Simulation summary

With AM05, we obtain for orthorhombic Na2AlI3 (space group Immm) a volume of the unit cell of 416.5 Å³ and a number of formula units Z of 2.
Calculations on hexagonal LaCuGa (space group P63/mmc) with r²SCAN yield a conventional cell volume of 134.6 Å³ and a number of formula units Z of 2.
Calculations on L12 PtCu3 with PBE yield a cell volume V (4 atoms) of 51.82 Å³ and a volume per atom of 12.96 Å³.
With PBE+D3, we obtain for hcp Hf (space group P63/mmc) a volume of the unit cell (2 atoms) of 43.68 Å³ and a volume per atom of 21.84 Å³.
Calculations on orthorhombic C12H12N4NiO4 (space group Fddd) with r2SCAN+rVV10 yield a unit cell volume (264 atoms) of 2619 Å³ and a volume per atom of 9.920 Å³.
With r²SCAN, we obtain for tetragonal Sc2CoIn (space group P4/mmm) a unit cell volume of 76.44 Å³ and a number of formula units Z of 1.
Calculations on hexagonal Mn3Co3BP2 (space group P-62m) with r²SCAN yield a volume of the conventional unit cell (9 atoms) of 96.21 Å³.
With LDA, we obtain for Y2Zn17 (space group R-3m) a unit-cell volume (hexagonal axes, 57 atoms) of 798.9 Å³.
Calculations on cubic V2MnFe (space group Fm-3m) with SevenNet-0 (machine-learned potential) yield a unit cell volume of 189.4 Å³ and a number of atoms in the cell of 16.
With rev-vdW-DF2, we obtain for trigonal ScGe2SbTe5 (space group P3m1) a volume of the unit cell (9 atoms) of 262.5 Å³.
Calculations on orthorhombic YNi2Pt3 (space group Cmmm) with PET-OMat-S (machine-learned potential) yield a unit cell volume (12 atoms) of 197.2 Å³.
Calculations on cubic MgB12 (space group Fm-3m) with r²SCAN yield a conventional cell volume (Z = 4) of 408.7 Å³ and a volume per atom of 7.860 Å³.
Calculations on triclinic C22H16O2 (space group P1) with r2SCAN+rVV10 yield a cell volume of 756.0 Å³ and a number of formula units Z of 2.
Calculations on Al4C2SSe (space group I-4) with PBEsol yield a volume of the unit cell (16 atoms) of 252.8 Å³.
Calculations on monoclinic Li4Sc3Zr7Ir8Cu3Sn6Sb4 (space group Pm) with r²SCAN yield a conventional cell volume (35 atoms) of 647.9 Å³ and a volume per atom of 18.51 Å³.
Calculations on tetragonal FeRuPt (space group I4mm) with r²SCAN (remark: not the ground state; doubtful) yield a unit cell volume (Z = 2) of 82.41 Å³.
With r²SCAN, we obtain for Nb2Co2AlSb (space group P-4m2) a unit cell volume of 98.94 Å³ and a number of formula units Z of 1.
Calculations on HfMoS2Te2 (space group P-6m2) with vdW-DF-cx yield a cell volume V (6 atoms) of 131.4 Å³.
With r²SCAN, we obtain for monoclinic Ca3In6BiSb2 (space group C2/m) a unit cell volume of 656.6 Å³, a number of atoms in the cell of 24 and a volume per atom of 27.36 Å³.
Calculations on tetragonal Cs2LiGaF6 (space group P4/nmm) with r²SCAN yield a unit cell volume of 316.6 Å³ and a number of atoms in the cell of 20.
With PBEsol, we obtain for orthorhombic TiW4 (space group Fmmm) a cell volume V of 314.0 Å³ and a number of atoms in the cell of 20.
With r²SCAN, we obtain for orthorhombic HfCu2Zn10 (space group Fmmm) a unit cell volume (Z = 4) of 729.6 Å³.
Calculations on hexagonal MnWCl5 (space group P-6) with r2SCAN+U yield a volume of the conventional unit cell of 424.5 Å³ and a number of atoms in the cell of 14.
With r2SCAN+SOC, we obtain for hexagonal SrPtP (space group P-6m2) a volume of the conventional unit cell of 65.85 Å³, a number of atoms in the cell of 3 and a volume per atom of 21.95 Å³.
Calculations on beta-LiAsSe2 with PBEsol yield a unit cell volume of 330.9 Å³ and a number of formula units Z of 4.
With r²SCAN, we obtain for hexagonal Sr2NiCu (space group P63/mmc) a unit cell volume of 239.8 Å³ and a number of formula units Z of 2.
Calculations on rhombohedral Sr3Pt3As2 (space group R-3m) with HSE06 yield a cell volume V (hexagonal axes) of 547.9 Å³ and a number of atoms in the cell of 24.
Calculations on HfAuZn2 (space group F-43m) with PBEsol yield a unit cell volume (Z = 4) of 262.2 Å³ and a volume per atom of 16.39 Å³.
Calculations on urea (CH4N2O) (space group P-421m) with LDA yield a volume of the unit cell (16 atoms) of 128.9 Å³.
With PBEsol, we obtain for NaYSeTe (space group R3m) a volume of the conventional unit cell (hexagonal axes) of 332.5 Å³ and a number of atoms in the cell of 12.
Calculations on trigonal FeCoNi (space group P3m1) with PBEsol yield a volume of the unit cell of 31.96 Å³, a number of atoms in the cell of 3 and a volume per atom of 10.65 Å³.
With r²SCAN, we obtain for Y2Ga3ScN6 (space group C2) a cell volume (24 atoms) of 279.4 Å³ and a volume per atom of 11.64 Å³.